Simulation summary

formula  symmetry  case  theory  result
tetragonal Al4C2SeS  I-4  n-type conduction  r2SCAN with spin–orbit coupling  maximum PF/τ at 300 K with a Seebeck coefficient of at least 100 μV/K in magnitude 2.5 ×10¹⁰ W/(m K² s); maximum PF/τ at 600 K with a Seebeck coefficient of at least 100 μV/K in magnitude 11 ×10¹⁰ W/(m K² s); maximum PF/τ at 900 K with a Seebeck coefficient of at least 100 μV/K in magnitude 23 ×10¹⁰ W/(m K² s)
monoclinic Ba2GeO2S2  P2_1/m  positive charge carriers (holes)  r2SCAN with spin–orbit coupling  maximum S²σ/τ at 300 K 12 ×10¹⁰ W/(m K² s); maximum S²σ/τ at 600 K 20 ×10¹⁰ W/(m K² s); maximum S²σ/τ at 900 K 24 ×10¹⁰ W/(m K² s)
monoclinic ZrSnF6 (zirconium tin fluoride)  P2/c  positive charge carriers (holes)  HSE06 with spin–orbit coupling  maximum PF/τ at 300 K with a Seebeck coefficient of at least 100 μV/K in magnitude 6.3 ×10¹⁰ W/(m K² s)
monoclinic C2H6N4NaO4P  C2/c  n-type conduction  HSE06 with spin–orbit coupling  maximum S²σ/τ at 300 K 6.6 ×10¹⁰ W/(m K² s); maximum S²σ/τ at 600 K 14 ×10¹⁰ W/(m K² s); maximum S²σ/τ at 900 K 19 ×10¹⁰ W/(m K² s)